DFT results

Q: What does r²SCAN+rVV10 give for rhombohedral NdCu4Te4 (space group R-3m) (remark: 4f moments left out)?
A: The total spin moment is 0.00 μB/formula unit.

Q: What does r²SCAN give for Mn2FeAuN (space group P4/mmm)?
A: The total magnetic moment per formula unit is 9.82 μB.

Q: What does r²SCAN+rVV10 give for rhombohedral Si2O3NH (space group R-3m)?
A: The total spin moment per formula unit is 0.00 μB.

Q: What does r²SCAN+rVV10 give for RuVN (space group P3m1)?
A: The total spin moment is 0.00 μB per formula unit.

Q: What does PBEsol give for AlV3O6 (space group Pm) (remark: another spin order may be lower)?
A: The magnetic moment per formula unit is 4.62 μB.

Task: estimate the r²SCAN+rVV10 result for ZnS (space group P42/mnm).
Answer: total magnetic moment per formula unit 0.00 μB

Q: What does r²SCAN give for tetragonal Ba3Ge15Si8 (space group P4_2/mmc)?
A: The total magnetic moment is 0.00 μB per formula unit.

Task: estimate the PBE+D3(BJ) result for MoVS4 (space group P-6m2).
Answer: net magnetic moment 0.76 μB/formula unit

Task: estimate the r²SCAN result for orthorhombic Rh5Ga2As (space group Pbam).
Answer: magnetic moment per formula unit 0.00 μB

Task: estimate the WC result for tetragonal MnCu2Ga (space group P4/mmm) (remark: not the ground state).
Answer: net magnetic moment 2.86 μB/formula unit

Task: estimate the r²SCAN result for trigonal Ag2CoO2 (space group P-3m1).
Answer: total spin moment per formula unit 0.17 μB

Task: estimate the r²SCAN result for Tl2Ba2CaNi2O8 (space group I4/mmm).
Answer: total magnetic moment 1.35 μB per formula unit

Q: What does r²SCAN+U give for orthorhombic BaCe2O4 (space group Pnma)?
A: The magnetic moment is 2.00 μB per formula unit.

Task: estimate the r²SCAN result for monoclinic Sc6As5Se (space group C2/m).
Answer: total magnetic moment per formula unit 0.00 μB

Q: What does r²SCAN give for tetragonal CuZnO2 (space group I-42d) (remark: another spin order may be lower)?
A: The magnetic moment per formula unit is 1.0 μB.

Task: estimate the r²SCAN result for rhombohedral Mg2Ni3Si (space group R-3m).
Answer: net magnetic moment 0.00 μB/formula unit